[HSE06, on the structure from r2SCAN+rVV10] Ruddlesden-Popper Ba2ZrO4: optical dielectric constant ε∞ calculated with HSE06 = 3.95
[r2SCAN+rVV10] KPdUSe3 [Cmcm]: energy above hull (E_hull) = 0.0 meV/atom, cohesive energy = 4.53 eV per atom, ρ = 6.73 g cm⁻³, formation enthalpy with spin-orbit coupling = -1.289 eV per atom
[r2SCAN+rVV10] YPtBi [F-43m]: ε″ (interband, 0.5 eV) = 12, ε″ (interband, 0.75 eV) = 11, ε″ (interband, 1 eV) = 11, ε″ (interband, 1.25 eV) = 11, ε″ (interband, 1.5 eV) = 11, ε″ (interband, 2 eV) = 20
[r²SCAN] BaTa2O3(AsO4)2 [#166]: inverse volume compressibility = 76.3 GPa